{"compound": "PdPt9Sn2", "space_group": "P4/mmm", "method": "r2SCAN meta-GGA", "⟨V_Bader⟩(Pd) [Å³]": 13.9, "⟨V_Bader⟩(Pt) [Å³]": 16.7, "⟨V_Bader⟩(Sn) [Å³]": 13.3}
{"compound": "Ag2BiAlSe4", "space_group": "Pmn21", "method": "r²SCAN+rVV10", "⟨V_Bader⟩(Ag) [Å³]": 23.3, "⟨V_Bader⟩(Bi) [Å³]": 28.5, "⟨V_Bader⟩(Al) [Å³]": 6.3, "⟨V_Bader⟩(Se) [Å³]": 33.3}
{"compound": "Rb2K3LiI6", "space_group": "C2/m", "method": "r²SCAN+rVV10", "⟨V_Bader⟩(Rb) [Å³]": 29.3, "⟨V_Bader⟩(K) [Å³]": 23.3, "⟨V_Bader⟩(Li) [Å³]": 5.1, "⟨V_Bader⟩(I) [Å³]": 61.9}
{"compound": "NbMo2B4", "space_group": "Immm", "method": "r2SCAN meta-GGA", "⟨V_Bader⟩(Nb) [Å³]": 10.9, "⟨V_Bader⟩(Mo) [Å³]": 12.8, "⟨V_Bader⟩(B) [Å³]": 8.1}
{"compound": "La3Zn3Al", "space_group": "C2/m", "method": "r2SCAN meta-GGA", "⟨V_Bader⟩(La) [Å³]": 27.1, "⟨V_Bader⟩(Zn) [Å³]": 25.4, "⟨V_Bader⟩(Al) [Å³]": 20.5}
{"compound": "Ce3MnBi5", "space_group": "P63/mcm", "method": "r²SCAN+rVV10", "⟨V_Bader⟩(Ce) [Å³]": 23.0, "⟨V_Bader⟩(Mn) [Å³]": 15.0, "⟨V_Bader⟩(Bi) [Å³]": 34.8}
{"compound": "La2NiSiN", "space_group": "P21/m", "method": "r2SCAN meta-GGA", "⟨V_Bader⟩(La) [Å³]": 22.1, "⟨V_Bader⟩(Ni) [Å³]": 16.4, "⟨V_Bader⟩(Si) [Å³]": 27.5, "⟨V_Bader⟩(N) [Å³]": 14.9}
{"compound": "Ru3PdGa4", "space_group": "Pmmm", "method": "r2SCAN meta-GGA", "⟨V_Bader⟩(Ru) [Å³]": 16.4, "⟨V_Bader⟩(Pd) [Å³]": 16.0, "⟨V_Bader⟩(Ga) [Å³]": 11.0}
{"compound": "CsKMg2P2", "space_group": "P4mm", "method": "r²SCAN+rVV10", "⟨V_Bader⟩(Cs) [Å³]": 38.6, "⟨V_Bader⟩(K) [Å³]": 23.0, "⟨V_Bader⟩(Mg) [Å³]": 6.6, "⟨V_Bader⟩(P) [Å³]": 43.4}
{"compound": "Sr4SiP4", "space_group": "P42/nmc", "method": "r²SCAN+rVV10", "⟨V_Bader⟩(Sr) [Å³]": 20.0, "⟨V_Bader⟩(Si) [Å³]": 9.3, "⟨V_Bader⟩(P) [Å³]": 37.3}
{"compound": "Mg3Ta2Al18", "space_group": "Fd-3m", "method": "r2SCAN meta-GGA", "⟨V_Bader⟩(Mg) [Å³]": 7.3, "⟨V_Bader⟩(Ta) [Å³]": 29.8, "⟨V_Bader⟩(Al) [Å³]": 17.6}
{"compound": "YFeB2", "space_group": "Pnma", "method": "r2SCAN meta-GGA", "⟨V_Bader⟩(Y) [Å³]": 13.5, "⟨V_Bader⟩(Fe) [Å³]": 12.8, "⟨V_Bader⟩(B) [Å³]": 10.5}
{"compound": "YCuW2O8", "space_group": "P2/c", "method": "r2SCAN meta-GGA", "⟨V_Bader⟩(Y) [Å³]": 12.4, "⟨V_Bader⟩(Cu) [Å³]": 11.3, "⟨V_Bader⟩(W) [Å³]": 9.1, "⟨V_Bader⟩(O) [Å³]": 13.1}
{"compound": "Cs5PtBi2", "space_group": "R-3m", "method": "r²SCAN+rVV10", "⟨V_Bader⟩(Cs) [Å³]": 40.7, "⟨V_Bader⟩(Pt) [Å³]": 37.9, "⟨V_Bader⟩(Bi) [Å³]": 57.2}
{"compound": "CuAuZn5", "space_group": "Imma", "method": "r2SCAN meta-GGA", "⟨V_Bader⟩(Cu) [Å³]": 13.2, "⟨V_Bader⟩(Au) [Å³]": 22.4, "⟨V_Bader⟩(Zn) [Å³]": 13.7}
{"compound": "HoSeF", "space_group": "Pnma", "method": "r2SCAN meta-GGA", "⟨V_Bader⟩(Ho) [Å³]": 14.6, "⟨V_Bader⟩(Se) [Å³]": 35.4, "⟨V_Bader⟩(F) [Å³]": 13.0}
{"compound": "Sr2CoGa3", "space_group": "P63/mmc", "method": "r2SCAN meta-GGA", "⟨V_Bader⟩(Sr) [Å³]": 19.4, "⟨V_Bader⟩(Co) [Å³]": 18.9, "⟨V_Bader⟩(Ga) [Å³]": 24.3}
{"compound": "LiTl3Th2Te6", "space_group": "C2/m", "method": "r²SCAN+rVV10", "⟨V_Bader⟩(Li) [Å³]": 4.7, "⟨V_Bader⟩(Tl) [Å³]": 32.4, "⟨V_Bader⟩(Th) [Å³]": 24.1, "⟨V_Bader⟩(Te) [Å³]": 45.5}
{"compound": "Li3V2O2(PO4)2", "space_group": "P-1", "method": "r²SCAN+U", "⟨V_Bader⟩(Li) [Å³]": 3.0, "⟨V_Bader⟩(V) [Å³]": 7.4, "⟨V_Bader⟩(P) [Å³]": 2.7, "⟨V_Bader⟩(O) [Å³]": 14.0}
{"compound": "MgScInSe3", "space_group": "Cmcm", "method": "r²SCAN+rVV10", "⟨V_Bader⟩(Mg) [Å³]": 6.2, "⟨V_Bader⟩(Sc) [Å³]": 11.0, "⟨V_Bader⟩(In) [Å³]": 28.7, "⟨V_Bader⟩(Se) [Å³]": 34.7}
{"compound": "Li2UZrO6", "space_group": "R3", "method": "r2SCAN meta-GGA", "⟨V_Bader⟩(Li) [Å³]": 3.2, "⟨V_Bader⟩(U) [Å³]": 14.1, "⟨V_Bader⟩(Zr) [Å³]": 10.2, "⟨V_Bader⟩(O) [Å³]": 14.6}
{"compound": "TlAuS2", "space_group": "P4/mbm", "method": "r²SCAN+rVV10", "⟨V_Bader⟩(Tl) [Å³]": 27.0, "⟨V_Bader⟩(Au) [Å³]": 21.5, "⟨V_Bader⟩(S) [Å³]": 24.2}
{"compound": "La6Zn2Ga", "space_group": "Fmmm", "method": "r2SCAN meta-GGA", "⟨V_Bader⟩(La) [Å³]": 30.8, "⟨V_Bader⟩(Zn) [Å³]": 28.9, "⟨V_Bader⟩(Ga) [Å³]": 31.9}
{"compound": "Ti4CuC3", "space_group": "P63/mmc", "method": "r2SCAN meta-GGA", "⟨V_Bader⟩(Ti) [Å³]": 8.7, "⟨V_Bader⟩(Cu) [Å³]": 19.5, "⟨V_Bader⟩(C) [Å³]": 12.7}
{"compound": "Ni3Cu3In2", "space_group": "Pmmm", "method": "r2SCAN meta-GGA", "⟨V_Bader⟩(Ni) [Å³]": 12.6, "⟨V_Bader⟩(Cu) [Å³]": 12.4, "⟨V_Bader⟩(In) [Å³]": 14.9}
{"compound": "Hf2V2O8(SO4)", "space_group": "Cc", "method": "r2SCAN meta-GGA", "⟨V_Bader⟩(Hf) [Å³]": 10.2, "⟨V_Bader⟩(V) [Å³]": 7.7, "⟨V_Bader⟩(S) [Å³]": 3.5, "⟨V_Bader⟩(O) [Å³]": 17.5}
{"compound": "Ag4TiSe4", "space_group": "I-42m", "method": "r²SCAN+rVV10", "⟨V_Bader⟩(Ag) [Å³]": 22.7, "⟨V_Bader⟩(Ti) [Å³]": 10.9, "⟨V_Bader⟩(Se) [Å³]": 29.2}
{"compound": "Y4AuZn2Al", "space_group": "R-3m", "method": "r2SCAN meta-GGA", "⟨V_Bader⟩(Y) [Å³]": 17.0, "⟨V_Bader⟩(Au) [Å³]": 33.9, "⟨V_Bader⟩(Zn) [Å³]": 25.9, "⟨V_Bader⟩(Al) [Å³]": 30.3}
{"compound": "CsBi(CO3)2", "space_group": "C2/c", "method": "r2SCAN meta-GGA", "⟨V_Bader⟩(Cs) [Å³]": 34.7, "⟨V_Bader⟩(Bi) [Å³]": 18.5, "⟨V_Bader⟩(C) [Å³]": 3.3, "⟨V_Bader⟩(O) [Å³]": 16.1}
{"compound": "K2Pd(CN)4 (potassium tetracyanopalladate(II))", "space_group": "P21/c", "method": "r2SCAN meta-GGA", "⟨V_Bader⟩(K) [Å³]": 21.5, "⟨V_Bader⟩(Pd) [Å³]": 21.4, "⟨V_Bader⟩(C) [Å³]": 12.5, "⟨V_Bader⟩(N) [Å³]": 24.2}
{"compound": "Cu2SbTe2", "space_group": "P63/mmc", "method": "r²SCAN+rVV10", "⟨V_Bader⟩(Cu) [Å³]": 13.6, "⟨V_Bader⟩(Sb) [Å³]": 22.7, "⟨V_Bader⟩(Te) [Å³]": 31.5}
{"compound": "CeHo3S6", "space_group": "P21/m", "method": "r2SCAN meta-GGA", "⟨V_Bader⟩(Ce) [Å³]": 19.9, "⟨V_Bader⟩(Ho) [Å³]": 15.3, "⟨V_Bader⟩(S) [Å³]": 28.2}